Computed values

Q: What does DFT-HSE06 give for TaVMn in Imma (remark: without LO-TO splitting)?
A: The highest Γ-point phonon frequency is 414 cm⁻¹.

Task: estimate the DFT-r2SCAN result for VCoP in P21/m.
Answer: magnetization M 0.0 μB/atom

Q: What does DFT-r2SCAN give for Mg5Au4Al4 in I4/m?
A: The EFG tensor eigenvalue Vzz for Al is 1.64 ×10²¹ V/m², the (Vxx − Vyy)/Vzz at the Al site is 0.24, the Al NQCC (absolute value) is 5.83 MHz and the maximum aluminum nuclear quadrupole resonance (NQR) frequency is 1.73 MHz.

Task: estimate the DFT-r2SCAN result for NaNb2O4(AsO4) in P21/c.
Answer: occupation n_2p per O atom 4.9 and mean energy of the filled oxygen 2p states measured from the valence band edge -2.23 eV